First-principles data

GaPdRhZn (space group F-43m) | r²SCAN (remark: elastically unstable) | mass per unit volume 10.4 g/cm3
BiCoSb<sub>2</sub> (space group Immm) | r2SCAN+rVV10 | mass per unit volume 8.85 g/cm3 | energy relative to the most stable decomposition products 58 meV/atom | cohesive energy 3.33 eV atom⁻¹
ZrAg3Si (space group C2/m) | r²SCAN | mass per unit volume 8.41 g/cm3 | energy relative to the most stable decomposition products 25 meV/atom | cohesive energy 4.16 eV atom⁻¹ | Fermi-level density of states 0.27 per eV per atom
Cu2HgSnSe3S (space group Cm) | r2SCAN+rVV10 | mass per unit volume 6.34 g/cm3 | energy relative to the most stable decomposition products 17 meV/atom | cohesive energy 3.29 eV atom⁻¹ | Fermi-level density of states 0.01 per eV per atom
Ge<sub>20</sub>As<sub>50</sub>Te<sub>30</sub> glass (at.%) | r2SCAN+rVV10 (remark: a learned potential made the glass) | dens. 5.18 g/cm3
BeBi<sub>7</sub>Pd<sub>16</sub> (space group P-1) | GGA-PBEsol | mass per unit volume 12.51 g/cm3 | energy relative to the most stable decomposition products 62 meV/atom | Fermi-level density of states 0.40 per eV per atom
BaCa2Bi3 (space group P4/mmm) | rev-vdW-DF2 | mass per unit volume 7.17 g/cm3 | Fermi-level density of states 0.402 per eV per atom
calcium manganite (space group Cmcm) | r2SCAN+U | mass per unit volume 4.61 g/cm3
(Al<sub>2</sub>O<sub>3</sub>)<sub>0.418</sub>(HfO<sub>2</sub>)<sub>0.507</sub>(Nb<sub>2</sub>O<sub>5</sub>)<sub>0.075</sub> glass | r2SCAN+rVV10 (remark: a learned potential made the glass) | mass density ρ<sub>m</sub> 5.824 g/cm3 | Young's modulus E 144 GPa | mean number of nearest neighbours around a cation 5.37 | mean nearest-neighbour bond distance 1.952 Å | formation energy -3.35 eV atom⁻¹
glassy Ta<sub>65</sub>Ir<sub>21</sub>Si<sub>14</sub> (at.%) | r²SCAN (remark: a learned potential made the glass) | mass density ρ<sub>m</sub> 15.901 g/cm3 | mean coordination 12.337 | mean nearest-neighbour bond distance 2.897 Å | formation energy -0.316 eV atom⁻¹
NbPdS<sub>4</sub>Se<sub>2</sub>Ta (space group Cm) | r2SCAN+D3(BJ) | mass per unit volume 6.097 g/cm3 | mean nearest-neighbor separation 2.425 Å | unit-cell edge length a 12.15 Å | cell length b 3.301 Å | length of lattice vector c 9.965 Å | conventional unit cell angle β 114.7 °
hexagonal GeSb2Te4 (space group R-3m) | rev-vdW-DF2 | mass per unit volume 6.30 g/cm3 | energy relative to the most stable decomposition products 3 meV/atom; vs measured: density = 6.467 g/cm³ (stable, layered, calculated from lattice parameters)
Ag<sub>8</sub>BaPd<sub>4</sub> (space group I4/mmm) | r²SCAN | mass per unit volume 9.73 g/cm3 | energy relative to the most stable decomposition products 20 meV/atom | cohesive energy 3.36 eV atom⁻¹ | Fermi-level density of states 0.29 per eV per atom
MgHg3S2Se2 (space group Fmm2) | r²SCAN | mass per unit volume 6.558 g/cm3 | mean nearest-neighbor separation 2.534 Å | unit-cell edge length a 8.458 Å | cell length b 8.483 Å | length of lattice vector c 11.97 Å | mean bond length between the Hg site and its 4 nearest neighbours 2.622 Å
As<sub>13</sub>Sb<sub>10</sub>Se<sub>77</sub> glass (at.%) | a learned potential (remark: the network and its density may be an artifact of the potential) | ρ<sub>mass</sub> 4.469 g/cm3 | number density 32.532 atoms/nm³
Zn2CdSe2Te (space group Cmc21) | r²SCAN | mass per unit volume 5.535 g/cm3 | mean nearest-neighbor separation 2.525 Å | unit-cell edge length a 12.75 Å | cell length b 7.261 Å | length of lattice vector c 6.855 Å | mean bond length between the Zn site and its 4 nearest neighbours 2.510 Å